Formula & Symmetry & Method & Remark & Result \\
\hline
PtCo$_3$Si$_8$ & Pm$\bar{3}$m & r2SCAN & - & volume of the conventional unit cell (12 atoms) 159.3 Å³ \\
Zn$_4$CoLa$_2$ & P4/nmm & r2SCAN & - & volume of the conventional unit cell (Z = 2) 273.3 Å³; volume per atom 19.52 Å³ \\
Li$_5$NaF$_6$ & P$\bar{3}$m1 & HSE06 & - & volume of the conventional unit cell (Z = 1) 105.1 Å³; volume per atom 8.760 Å³ \\
SnSrSe$_2$ & Pmc2$_1$ & r2SCAN & - & volume of the conventional unit cell (Z = 2) 241.6 Å³ \\
Bi$_2$Cd$_2$O$_7$ & C2/m & r2SCAN & - & volume of the conventional unit cell 366.2 Å³; number of formula units Z 2; volume per atom 16.64 Å³ \\
La3Ru7B2 & R-3m & r2SCAN & - & volume of the conventional unit cell (hexagonal axes) 587.9 Å³; number of atoms in the cell 36 \\
InCsO$_2$ & I$\bar{4}$2d & r2SCAN+rVV10 & - & volume of the conventional unit cell (Z = 4) 328.3 Å³ \\
lead niobate & C2/m & MACE-MPA-0 (machine-learned potential) & - & volume of the conventional unit cell (Z = 2) 280.1 Å³ \\
Li$_9$NSe$_3$ & Pm$\bar{3}$m & PBEsol & - & volume of the conventional unit cell (Z = 1) 182.1 Å³ \\
AlMnCa & Imma & r2SCAN & - & volume of the conventional unit cell (Z = 4) 254.3 Å³ \\
beta-cadmium diphosphide & - & r2SCAN & - & volume of the conventional unit cell (24 atoms) 560.9 Å³ \\
MnWVGe & F$\bar{4}$3m & r2SCAN & not the ground state; doubtful & volume of the conventional unit cell (16 atoms) 213.4 Å³ \\
tetragonal LaVO4 & I41/amd & PBEsol & - & volume of the conventional unit cell 359.1 Å³; number of formula units Z 4 \\
Fe$_6$NbTa & P4/mmm & SevenNet-0 (machine-learned potential) & - & volume of the conventional unit cell 103.9 Å³; number of formula units Z 1; volume per atom 12.99 Å³ \\
AlZr$_3$YGe$_3$ & Pmm2 & r2SCAN & - & volume of the conventional unit cell (Z = 1) 159.8 Å³ \\
YGaIn$_2$N$_4$ & Pm & r2SCAN & - & volume of the conventional unit cell (Z = 1) 120.4 Å³; volume per atom 15.05 Å³ \\